- ZnRh₄ZrSc₂ [R3̄m]: r2SCAN interband ε2 at 0.5 eV 84, interband ε2 at 0.75 eV 53, interband ε2 at 1 eV 40, interband ε2 at 1.25 eV 32, interband ε2 at 1.5 eV 21, interband ε2 at 2 eV 12
- Zn₅Au₆Ag [Cmmm]: r2SCAN interband ε2 at 0.5 eV 96, interband ε2 at 0.75 eV 37, interband ε2 at 1 eV 16, interband ε2 at 1.25 eV 7.5, interband ε2 at 1.5 eV 5.1, interband ε2 at 2 eV 5.9
- Ti₂HfSc₃N₆ [C2/m]: r2SCAN interband ε2 at 0.5 eV 20, interband ε2 at 0.75 eV 5.1, interband ε2 at 1 eV 5.5, interband ε2 at 1.25 eV 4.0, interband ε2 at 1.5 eV 2.7, interband ε2 at 2 eV 1.6
- Sr2Ag2Al3 [C2/m]: r2SCAN interband ε2 at 3 eV 9.7, interband ε2 at 5 eV 3.6
- InMgAg₂Se₄ [I4̄]: r2SCAN+rVV10 interband ε2 at 0.5 eV 10, interband ε2 at 0.75 eV 7.0, interband ε2 at 1 eV 5.3, interband ε2 at 1.25 eV 2.2, interband ε2 at 1.5 eV 0.98, interband ε2 at 2 eV 0.73
- TiCoRhIr [Pmmm]: r2SCAN interband ε2 at 0.5 eV 57, interband ε2 at 0.75 eV 47, interband ε2 at 1 eV 48, interband ε2 at 1.25 eV 38, interband ε2 at 1.5 eV 35, interband ε2 at 2 eV 37
- Ta₄C₂SbAs [P6̄m2]: r2SCAN interband ε2 at 0.5 eV 57, interband ε2 at 0.75 eV 34, interband ε2 at 1 eV 27, interband ε2 at 1.25 eV 28, interband ε2 at 1.5 eV 34, interband ε2 at 2 eV 26
- HfSc₃ [Imm2]: r2SCAN interband ε2 at 0.5 eV 48, interband ε2 at 0.75 eV 27, interband ε2 at 1 eV 23, interband ε2 at 1.25 eV 20, interband ε2 at 1.5 eV 20, interband ε2 at 2 eV 22
- ordered W₀.₂₅Mo₀.₇₅ [Cmmm]: r2SCAN interband ε2 at 3 eV 24, interband ε2 at 5 eV 25
- Al₇Ag₂CaSr₂ [R3̄m]: r2SCAN interband ε2 at 0.5 eV 75, interband ε2 at 0.75 eV 41, interband ε2 at 1 eV 30, interband ε2 at 1.25 eV 22, interband ε2 at 1.5 eV 22, interband ε2 at 2 eV 19
- Au₄RhSc₅ [P4/mmm]: r2SCAN interband ε2 at 0.5 eV 61, interband ε2 at 0.75 eV 22, interband ε2 at 1 eV 13, interband ε2 at 1.25 eV 7.8, interband ε2 at 1.5 eV 6.5, interband ε2 at 2 eV 5.1
- Ta2MoB2 [P4/mbm]: r2SCAN interband ε2 at 0.5 eV 46, interband ε2 at 0.75 eV 43, interband ε2 at 1 eV 46, interband ε2 at 1.25 eV 41, interband ε2 at 1.5 eV 32, interband ε2 at 2 eV 24
- Ag₄MgLa₃ [P4/mmm]: r2SCAN interband ε2 at 0.5 eV 76, interband ε2 at 0.75 eV 53, interband ε2 at 1 eV 39, interband ε2 at 1.25 eV 23, interband ε2 at 1.5 eV 16, interband ε2 at 2 eV 13
- Cr3Si-type Nb₃Sb: r2SCAN interband ε2 at 3 eV 22, interband ε2 at 5 eV 9.0
- Ir₃W [Pmmn]: r2SCAN interband ε2 at 3 eV 35, interband ε2 at 5 eV 14
- Ga₄AgNi₅ [P4/mmm]: r2SCAN interband ε2 at 0.5 eV 42, interband ε2 at 0.75 eV 14, interband ε2 at 1 eV 12, interband ε2 at 1.25 eV 18, interband ε2 at 1.5 eV 19, interband ε2 at 2 eV 10
- Hf3Ni7P4 [C2/m]: r2SCAN interband ε2 at 3 eV 14, interband ε2 at 5 eV 9.0
- IrNi₃La₄ [Pmm2]: r2SCAN interband ε2 at 3 eV 15, interband ε2 at 5 eV 7.0
- Ni₂BaAs₄ [Immm]: r2SCAN interband ε2 at 3 eV 11, interband ε2 at 5 eV 8.0
- Bi₃SnSb₄ [Amm2]: r2SCAN+rVV10 interband ε2 at 3 eV 9.0, interband ε2 at 5 eV 3.3
- BaSb₂As [C2/m]: r2SCAN+rVV10 interband ε2 at 0.5 eV 4.8, interband ε2 at 0.75 eV 5.1, interband ε2 at 1 eV 4.7, interband ε2 at 1.25 eV 7.0, interband ε2 at 1.5 eV 12, interband ε2 at 2 eV 13
- Sc₄C₅ [Pbam]: r2SCAN interband ε2 at 3 eV 7.6, interband ε2 at 5 eV 7.1
- ScMg4Ag5 [P4/mmm]: r2SCAN interband ε2 at 3 eV 6.0, interband ε2 at 5 eV 3.1
- Hf3ZrRu2 [P4/mmm]: r2SCAN interband ε2 at 0.5 eV 45, interband ε2 at 0.75 eV 42, interband ε2 at 1 eV 28, interband ε2 at 1.25 eV 30, interband ε2 at 1.5 eV 33, interband ε2 at 2 eV 24